DFT results

Q: What does r2SCAN + SOC give for holes in BaMg(SeO4)2 [R-3] (remark: The holes are so heavy that they may hop rather than move in bands, which the calculation assumes)?
A: The Seebeck coefficient S at T = 600 K and doping concentration 1e+18 cm⁻³ is 845 μV/K, the Seebeck coefficient S at T = 600 K and doping concentration 1e+19 cm⁻³ is 647 μV/K, the Seebeck coefficient S at T = 600 K and doping concentration 1e+20 cm⁻³ is 449 μV/K and the Seebeck coefficient S at T = 600 K and doping concentration 1e+21 cm⁻³ is 255 μV/K.

Q: What does r2SCAN + SOC give for holes in Cu2ZnSnS4 [P-42c] (remark: The undoped crystal's own electrons and holes change the coefficient by 10 μV/K or more up to 10¹⁸ per cm³ at 600 K and up to 10¹⁹ at 900 K, and the second set's often at heavier doping and lower temperature too. Those values, of which some even have their sign reversed, hang on the gap, and on giving electrons and holes the same relaxation time. r2SCAN usually makes a gap too narrow. HSE06 gives these bands a gap of 1.28 eV)?
A: The Seebeck coefficient S at T = 600 K and doping concentration 1e+18 cm⁻³ is 282 μV/K, the Seebeck coefficient S at T = 600 K and doping concentration 1e+19 cm⁻³ is 481 μV/K, the Seebeck coefficient S at T = 600 K and doping concentration 1e+20 cm⁻³ is 296 μV/K and the Seebeck coefficient S at T = 600 K and doping concentration 1e+21 cm⁻³ is 125 μV/K.

Task: estimate the r2SCAN + SOC result for positive charge carriers (holes) in orthorhombic PbF₂.
Answer: Seebeck coefficient S at T = 600 K and doping concentration 1e+18 cm⁻³ 750 μV/K, Seebeck coefficient S at T = 600 K and doping concentration 1e+19 cm⁻³ 552 μV/K, Seebeck coefficient S at T = 600 K and doping concentration 1e+20 cm⁻³ 356 μV/K and Seebeck coefficient S at T = 600 K and doping concentration 1e+21 cm⁻³ 179 μV/K

Q: What does HSE06 + SOC give for free carriers (electrons) in CaAg₂O₄ [I4₁/a, no. 88]?
A: The Seebeck coefficient S at T = 600 K and doping concentration 1e+18 cm⁻³ is -655 μV/K, the Seebeck coefficient S at T = 600 K and doping concentration 1e+19 cm⁻³ is -457 μV/K, the Seebeck coefficient S at T = 600 K and doping concentration 1e+20 cm⁻³ is -262 μV/K and the Seebeck coefficient S at T = 600 K and doping concentration 1e+21 cm⁻³ is -96 μV/K.

Q: What does r2SCAN + SOC give for positive charge carriers (holes) in MgAl₂SiN₄ [I-42m, no. 121]?
A: The Seebeck coefficient S at T = 600 K and doping concentration 1e+18 cm⁻³ is 835 μV/K, the Seebeck coefficient S at T = 600 K and doping concentration 1e+19 cm⁻³ is 637 μV/K, the Seebeck coefficient S at T = 600 K and doping concentration 1e+20 cm⁻³ is 439 μV/K and the Seebeck coefficient S at T = 600 K and doping concentration 1e+21 cm⁻³ is 242 μV/K.

Task: estimate the r2SCAN + SOC result for free carriers (electrons) in HfCuSiAs [P4/nmm, no. 129] (remark: The undoped crystal's own electrons and holes change the coefficient by 10 μV/K or more up to 10²¹ per cm³ at 300 K, up to 10²¹ at 600 K and up to 10²¹ at 900 K, and the second set's often at heavier doping and lower temperature too. Those values hang on the overlap, and on giving electrons and holes the same relaxation time. r2SCAN can close a real gap).
Answer: Seebeck coefficient S at T = 600 K and doping concentration 1e+18 cm⁻³ -14 μV/K, Seebeck coefficient S at T = 600 K and doping concentration 1e+19 cm⁻³ -14 μV/K, Seebeck coefficient S at T = 600 K and doping concentration 1e+20 cm⁻³ -13 μV/K and Seebeck coefficient S at T = 600 K and doping concentration 1e+21 cm⁻³ -9 μV/K

Q: What does HSE06 + SOC give for holes in CaInAlF6 [P312]?
A: The Seebeck coefficient S at T = 600 K and doping concentration 1e+18 cm⁻³ is 749 μV/K, the Seebeck coefficient S at T = 600 K and doping concentration 1e+19 cm⁻³ is 551 μV/K, the Seebeck coefficient S at T = 600 K and doping concentration 1e+20 cm⁻³ is 354 μV/K and the Seebeck coefficient S at T = 600 K and doping concentration 1e+21 cm⁻³ is 170 μV/K.

Task: estimate the r2SCAN + SOC result for positive charge carriers (holes) in Ba₃SiO₅ [I4/mcm, no. 140].
Answer: Seebeck coefficient S at T = 600 K and doping concentration 1e+18 cm⁻³ 798 μV/K, Seebeck coefficient S at T = 600 K and doping concentration 1e+19 cm⁻³ 600 μV/K, Seebeck coefficient S at T = 600 K and doping concentration 1e+20 cm⁻³ 402 μV/K and Seebeck coefficient S at T = 600 K and doping concentration 1e+21 cm⁻³ 205 μV/K

Task: estimate the r2SCAN + SOC result for free carriers (electrons) in Ru₂HfSi [Fm-3m, no. 225] (remark: The undoped crystal's own electrons and holes change the coefficient by 10 μV/K or more up to 10¹⁸ per cm³ at 300 K, up to 10¹⁹ at 600 K and up to 10²⁰ at 900 K, and the second set's often at heavier doping and lower temperature too. Those values, of which some even have their sign reversed, hang on the gap, and on giving electrons and holes the same relaxation time. HSE06 gives these bands a gap of 0.80 eV).
Answer: Seebeck coefficient S at T = 600 K and doping concentration 1e+18 cm⁻³ 110 μV/K, Seebeck coefficient S at T = 600 K and doping concentration 1e+19 cm⁻³ -176 μV/K, Seebeck coefficient S at T = 600 K and doping concentration 1e+20 cm⁻³ -339 μV/K and Seebeck coefficient S at T = 600 K and doping concentration 1e+21 cm⁻³ -157 μV/K

Task: estimate the HSE06 + SOC result for free carriers (electrons) in 6H-ZnSe.
Answer: Seebeck coefficient S at T = 600 K and doping concentration 1e+18 cm⁻³ -328 μV/K, Seebeck coefficient S at T = 600 K and doping concentration 1e+19 cm⁻³ -150 μV/K and Seebeck coefficient S at T = 600 K and doping concentration 1e+20 cm⁻³ -41 μV/K

Q: What does HSE06 + SOC give for positive charge carriers (holes) in LaI₃ [Cmcm, no. 63]?
A: The Seebeck coefficient S at T = 600 K and doping concentration 1e+18 cm⁻³ is 547 μV/K, the Seebeck coefficient S at T = 600 K and doping concentration 1e+19 cm⁻³ is 350 μV/K, the Seebeck coefficient S at T = 600 K and doping concentration 1e+20 cm⁻³ is 169 μV/K and the Seebeck coefficient S at T = 600 K and doping concentration 1e+21 cm⁻³ is 59 μV/K.

Task: estimate the r2SCAN + SOC result for positive charge carriers (holes) in C₃H₁₀CaCl₂N₂O₄ [P-1, no. 2] (remark: The holes are so heavy that they may hop rather than move in bands, which the calculation assumes).
Answer: Seebeck coefficient S at T = 600 K and doping concentration 1e+18 cm⁻³ 784 μV/K, Seebeck coefficient S at T = 600 K and doping concentration 1e+19 cm⁻³ 586 μV/K, Seebeck coefficient S at T = 600 K and doping concentration 1e+20 cm⁻³ 387 μV/K and Seebeck coefficient S at T = 600 K and doping concentration 1e+21 cm⁻³ 188 μV/K

Q: What does HSE06 + SOC give for free carriers (electrons) in BaSrMgTeO₆ [F-43m, no. 216]?
A: The Seebeck coefficient S at T = 600 K and doping concentration 1e+18 cm⁻³ is -456 μV/K, the Seebeck coefficient S at T = 600 K and doping concentration 1e+19 cm⁻³ is -262 μV/K and the Seebeck coefficient S at T = 600 K and doping concentration 1e+20 cm⁻³ is -99 μV/K.

Q: What does r2SCAN + SOC give for free carriers (electrons) in ordered Ba₀.₅Sr₀.₅ZnOTe [P3m1, no. 156]?
A: The Seebeck coefficient S at T = 600 K and doping concentration 1e+18 cm⁻³ is -413 μV/K, the Seebeck coefficient S at T = 600 K and doping concentration 1e+19 cm⁻³ is -229 μV/K, the Seebeck coefficient S at T = 600 K and doping concentration 1e+20 cm⁻³ is -144 μV/K and the Seebeck coefficient S at T = 600 K and doping concentration 1e+21 cm⁻³ is -83 μV/K.

Task: estimate the hybrid DFT (HSE06) result for electrons in Ba2PrSbO6 [R-3].
Answer: Seebeck coefficient S at T = 600 K and doping concentration 1e+18 cm⁻³ -561 μV/K, Seebeck coefficient S at T = 600 K and doping concentration 1e+19 cm⁻³ -368 μV/K, Seebeck coefficient S at T = 600 K and doping concentration 1e+20 cm⁻³ -200 μV/K and Seebeck coefficient S at T = 600 K and doping concentration 1e+21 cm⁻³ -70 μV/K

Task: estimate the r2SCAN + SOC result for free carriers (electrons) in CsH₂AsO₄ [Fdd2, no. 43].
Answer: Seebeck coefficient S at T = 600 K and doping concentration 1e+18 cm⁻³ -498 μV/K, Seebeck coefficient S at T = 600 K and doping concentration 1e+19 cm⁻³ -302 μV/K and Seebeck coefficient S at T = 600 K and doping concentration 1e+20 cm⁻³ -127 μV/K

Q: What does HSE06 + SOC give for free carriers (electrons) in ZnRe₂O₈ [P-3m1, no. 164]?
A: The Seebeck coefficient S at T = 600 K and doping concentration 1e+18 cm⁻³ is -812 μV/K, the Seebeck coefficient S at T = 600 K and doping concentration 1e+19 cm⁻³ is -614 μV/K, the Seebeck coefficient S at T = 600 K and doping concentration 1e+20 cm⁻³ is -415 μV/K and the Seebeck coefficient S at T = 600 K and doping concentration 1e+21 cm⁻³ is -217 μV/K.

Q: What does r2SCAN + SOC give for positive charge carriers (holes) in CuIn₂PSe₂ [I-4m2, no. 119] (remark: The undoped crystal's own electrons and holes change the coefficient by 10 μV/K or more up to 10¹⁸ per cm³ at 300 K, up to 10¹⁹ at 600 K and up to 10²⁰ at 900 K, and the second set's often at heavier doping and lower temperature too. Those values, of which some even have their sign reversed, hang on the gap, and on giving electrons and holes the same relaxation time. r2SCAN usually makes a gap too narrow)?
A: The Seebeck coefficient S at T = 600 K and doping concentration 1e+18 cm⁻³ is -87 μV/K, the Seebeck coefficient S at T = 600 K and doping concentration 1e+19 cm⁻³ is 122 μV/K, the Seebeck coefficient S at T = 600 K and doping concentration 1e+20 cm⁻³ is 273 μV/K and the Seebeck coefficient S at T = 600 K and doping concentration 1e+21 cm⁻³ is 119 μV/K.

Q: What does HSE06 + SOC give for free carriers (electrons) in SiAsSe₃ [R-3, no. 148]?
A: The Seebeck coefficient S at T = 600 K and doping concentration 1e+18 cm⁻³ is -663 μV/K, the Seebeck coefficient S at T = 600 K and doping concentration 1e+19 cm⁻³ is -465 μV/K, the Seebeck coefficient S at T = 600 K and doping concentration 1e+20 cm⁻³ is -271 μV/K and the Seebeck coefficient S at T = 600 K and doping concentration 1e+21 cm⁻³ is -105 μV/K.

Q: What does HSE06 + SOC give for positive charge carriers (holes) in KMo₃S₃ [P6₃/m, no. 176]?
A: The Seebeck coefficient S at T = 600 K and doping concentration 1e+18 cm⁻³ is -2 μV/K, the Seebeck coefficient S at T = 600 K and doping concentration 1e+19 cm⁻³ is 0 μV/K and the Seebeck coefficient S at T = 600 K and doping concentration 1e+20 cm⁻³ is 8 μV/K.

Task: estimate the r2SCAN + SOC result for positive charge carriers (holes) in Rb₃(B₁₂H₁₂)Br [R-3m, no. 166].
Answer: Seebeck coefficient S at T = 600 K and doping concentration 1e+18 cm⁻³ 766 μV/K, Seebeck coefficient S at T = 600 K and doping concentration 1e+19 cm⁻³ 568 μV/K, Seebeck coefficient S at T = 600 K and doping concentration 1e+20 cm⁻³ 369 μV/K and Seebeck coefficient S at T = 600 K and doping concentration 1e+21 cm⁻³ 170 μV/K

Q: What does r2SCAN + SOC give for free carriers (electrons) in Ga₄SnSb₂Se [I-42m, no. 121] (remark: The undoped crystal's own electrons and holes change the coefficient by 10 μV/K or more up to 10¹⁸ per cm³ at 600 K and up to 10¹⁹ at 900 K, and the second set's often at heavier doping and lower temperature too. Those values hang on the gap, and on giving electrons and holes the same relaxation time. r2SCAN usually makes a gap too narrow. HSE06 gives these bands a gap of 0.59 eV)?
A: The Seebeck coefficient S at T = 600 K and doping concentration 1e+18 cm⁻³ is -274 μV/K, the Seebeck coefficient S at T = 600 K and doping concentration 1e+19 cm⁻³ is -204 μV/K and the Seebeck coefficient S at T = 600 K and doping concentration 1e+20 cm⁻³ is -94 μV/K.

Task: estimate the r2SCAN + SOC result for positive charge carriers (holes) in ordered SnSe₀.₅S₁.₅ [Cm, no. 8] (remark: The undoped crystal's own electrons and holes change the coefficient by 10 μV/K or more up to 10¹⁸ per cm³ at 900 K, and the second set's often at heavier doping and lower temperature too. Those values hang on the gap, and on giving electrons and holes the same relaxation time. r2SCAN usually makes a gap too narrow. HSE06 gives these bands a gap of 1.79 eV).
Answer: Seebeck coefficient S at T = 600 K and doping concentration 1e+18 cm⁻³ 725 μV/K, Seebeck coefficient S at T = 600 K and doping concentration 1e+19 cm⁻³ 527 μV/K, Seebeck coefficient S at T = 600 K and doping concentration 1e+20 cm⁻³ 331 μV/K and Seebeck coefficient S at T = 600 K and doping concentration 1e+21 cm⁻³ 149 μV/K

Q: What does r2SCAN + SOC give for holes in CdBe4Te5 [I-4m2]?
A: The Seebeck coefficient S at T = 600 K and doping concentration 1e+18 cm⁻³ is 544 μV/K, the Seebeck coefficient S at T = 600 K and doping concentration 1e+19 cm⁻³ is 351 μV/K, the Seebeck coefficient S at T = 600 K and doping concentration 1e+20 cm⁻³ is 184 μV/K and the Seebeck coefficient S at T = 600 K and doping concentration 1e+21 cm⁻³ is 68 μV/K.

Q: What does r2SCAN + SOC give for positive charge carriers (holes) in AgMg₂AlSe₄ [I-42m, no. 121]?
A: The Seebeck coefficient S at T = 600 K and doping concentration 1e+18 cm⁻³ is 794 μV/K, the Seebeck coefficient S at T = 600 K and doping concentration 1e+19 cm⁻³ is 595 μV/K, the Seebeck coefficient S at T = 600 K and doping concentration 1e+20 cm⁻³ is 397 μV/K and the Seebeck coefficient S at T = 600 K and doping concentration 1e+21 cm⁻³ is 198 μV/K.

Q: What does r2SCAN + SOC give for free carriers (electrons) in ZnIr₂S₄ [Fd-3m, no. 227] (remark: The undoped crystal's own electrons and holes change the coefficient by 10 μV/K or more up to 10¹⁸ per cm³ at 900 K, and the second set's often at heavier doping and lower temperature too. Those values hang on the gap, and on giving electrons and holes the same relaxation time. r2SCAN usually makes a gap too narrow. HSE06 gives these bands a gap of 2.13 eV)?
A: The Seebeck coefficient S at T = 600 K and doping concentration 1e+18 cm⁻³ is -693 μV/K, the Seebeck coefficient S at T = 600 K and doping concentration 1e+19 cm⁻³ is -495 μV/K, the Seebeck coefficient S at T = 600 K and doping concentration 1e+20 cm⁻³ is -302 μV/K and the Seebeck coefficient S at T = 600 K and doping concentration 1e+21 cm⁻³ is -137 μV/K.

Task: estimate the r2SCAN + SOC result for holes in C24H20BRb [I-42m] (remark: The holes are so heavy that they may hop rather than move in bands, which the calculation assumes).
Answer: Seebeck coefficient S at T = 600 K and doping concentration 1e+18 cm⁻³ 813 μV/K, Seebeck coefficient S at T = 600 K and doping concentration 1e+19 cm⁻³ 614 μV/K, Seebeck coefficient S at T = 600 K and doping concentration 1e+20 cm⁻³ 415 μV/K and Seebeck coefficient S at T = 600 K and doping concentration 1e+21 cm⁻³ 210 μV/K

Q: What does r2SCAN + SOC give for positive charge carriers (holes) in Cs₂HgO₂ [I4/mmm, no. 139]?
A: The Seebeck coefficient S at T = 600 K and doping concentration 1e+18 cm⁻³ is 792 μV/K, the Seebeck coefficient S at T = 600 K and doping concentration 1e+19 cm⁻³ is 594 μV/K, the Seebeck coefficient S at T = 600 K and doping concentration 1e+20 cm⁻³ is 396 μV/K and the Seebeck coefficient S at T = 600 K and doping concentration 1e+21 cm⁻³ is 204 μV/K.

Task: estimate the HSE06 + SOC result for electrons in CaAlF5 [P21/c].
Answer: Seebeck coefficient S at T = 600 K and doping concentration 1e+18 cm⁻³ -509 μV/K, Seebeck coefficient S at T = 600 K and doping concentration 1e+19 cm⁻³ -313 μV/K and Seebeck coefficient S at T = 600 K and doping concentration 1e+20 cm⁻³ -136 μV/K

Task: estimate the r2SCAN + SOC result for positive charge carriers (holes) in RbTmS₂ [R-3m, no. 166].
Answer: Seebeck coefficient S at T = 600 K and doping concentration 1e+18 cm⁻³ 632 μV/K, Seebeck coefficient S at T = 600 K and doping concentration 1e+19 cm⁻³ 435 μV/K, Seebeck coefficient S at T = 600 K and doping concentration 1e+20 cm⁻³ 248 μV/K and Seebeck coefficient S at T = 600 K and doping concentration 1e+21 cm⁻³ 98 μV/K

Task: estimate the r2SCAN + SOC result for positive charge carriers (holes) in YSc(AsO₄)₂ [I-4m2, no. 119].
Answer: Seebeck coefficient S at T = 600 K and doping concentration 1e+18 cm⁻³ 822 μV/K, Seebeck coefficient S at T = 600 K and doping concentration 1e+19 cm⁻³ 623 μV/K, Seebeck coefficient S at T = 600 K and doping concentration 1e+20 cm⁻³ 426 μV/K and Seebeck coefficient S at T = 600 K and doping concentration 1e+21 cm⁻³ 237 μV/K

Q: What does r2SCAN + SOC give for electrons in Y3PO3 [C2/m]?
A: The Seebeck coefficient S at T = 600 K and doping concentration 1e+18 cm⁻³ is -748 μV/K, the Seebeck coefficient S at T = 600 K and doping concentration 1e+19 cm⁻³ is -550 μV/K, the Seebeck coefficient S at T = 600 K and doping concentration 1e+20 cm⁻³ is -353 μV/K and the Seebeck coefficient S at T = 600 K and doping concentration 1e+21 cm⁻³ is -167 μV/K.